Calculated properties

Crystal, Functional, Remark, Calculated insulator gap [eV]
a-Y0.6Zn0.4O1.3/GaN stack, dielectric-dependent PBE0, a learned potential made the glass, 4.768
a-Be0.8In0.2O1.1/GaN stack, dielectric-dependent PBE0, a learned potential made the glass, 5.482
a-Sr0.6Sc0.4O1.2/4H-SiC stack, dielectric-dependent PBE0, a learned potential made the glass, 4.940